DFT results

Rb2LaNpSe4 (P2/m) by HSE06 => calculated band gap 1.77 eV